crystal  space group  case  method  remark  result  measured
Ta2Pd  P4/nmm  +2.25% shear strain between [001] and [100]  HSE06  -  electronic density of states near the Fermi level (within about 0.2 eV) 0.650 states/eV per atom; strain energy 2.582 meV atom⁻¹; τ 2.166 GPa  -
Cu2ZnSiTe3S  Cm  electrons  HSE06 with spin–orbit coupling  -  peak thermoelectric power factor per relaxation time at 300 K for a thermopower magnitude of 100 μV/K or more 2.3 ×10¹⁰ W/(m K² s); peak thermoelectric power factor per relaxation time at 600 K for a thermopower magnitude of 100 μV/K or more 10 ×10¹⁰ W/(m K² s); peak thermoelectric power factor per relaxation time at 900 K for a thermopower magnitude of 100 μV/K or more 27 ×10¹⁰ W/(m K² s)  -
hexagonal tungsten disilicide  -  at 300 K  r²SCAN  -  phonon thermal conductivity 14 W/(m K); phonon thermal conductivity of the isotopically pure crystal 15 W/(m K); polycrystalline lattice thermal conductivity (100 nm grain size) 8.2 W/(m K); lattice component of thermal diffusivity 5.4 mm²/s; constant-volume heat capacity 2.65 MJ/(m³ K); anharmonic phonon line width in % of frequency (heat-capacity-weighted average) 0.72  WSi2 (tetragonal, I4/mmm): thermal conductivity = 45 W/(m K)
ordered Sr0.5Ca0.5AuGa  P-3m1, no. 164  +1.5% uniaxial strain along [1-100], other dimensions held  HSE06  -  lowest zone-centre optic mode frequency (negative when imaginary) 56.53 1/cm  -
SnVO3F  C2/c  -  r2SCAN+rVV10  -  computed Eg (direct) 0.56 eV  -
Sr2CdAs2  Cmc2_1, no. 36  -  r2SCAN and r2SCAN+rVV10  -  largest electro-optic tensor element rij 1.01 pm/V; largest EO figure of merit n³r 26.0 pm/V; max. EO figure of merit n³r/εr (εr parallel to the field) 1.68 pm/V  -
BaCoO2  P3121  (10-10) surface, ending in half a plane of CoO over CoO, from the bulk band edges  HSE06  -  E_vac − E_VBM 4.64 eV  -
In2SnS  I-42d, no. 122  +1.5% uniaxial strain along [110]  PBEsol  -  lowest zone-centre optic mode frequency (negative when imaginary) 37.24 1/cm  -
FrLiMgSe2  I-4m2  -  r2SCAN+rVV10  -  in-plane (ab) electron effective mass 0.22 m_e; me* along c 0.24 m_e  -
amorphous Y2O3  -  Si on O's site, mean over sites  HSE06  this method failed its lab check; a learned potential made the glass  effective U for charge state +1 -0.41 eV; effective U for charge state 0 1.00 eV; effective U for charge state -1 -0.40 eV  -
Mn3Zn5  Cmmm, no. 65  -  r²SCAN  -  modulus of rigidity (G) 43 GPa; tensile modulus 111 GPa  -
Sr3Al2Si2  Immm  -  HSE06 with spin–orbit coupling  -  Seebeck coefficient S (undoped, DOS scattering, 300 K) -11 uV/K; Seebeck coefficient S (undoped, DOS scattering, 600 K) -6 uV/K  -
Y5Se  Cm, no. 8  -  r²SCAN  -  yttrium 4d occupation number per atom 2.0; normalized first moment of the occupied Y 4d projected density of states about EF -1.12 eV; selenium 4p occupation number per atom 4.6; normalized first moment of the occupied Se 4p projected density of states about EF -4.75 eV  -
FeCo3B4  Pm  -  r²SCAN  -  stiffness matrix element C46 3.2 GPa  -
ScTi2PtN  I4/mcm, no. 140  -  r²SCAN  -  density of states at the Fermi level 0.29 per eV per atom  -
ordered Mg0.5Cd0.5S  P-4m2, no. 115  (1 1 2) face, MgCdS2-terminated, with MgCdS2 beneath  r²SCAN  -  directionally averaged tensile surface stress 0.0 N/m  -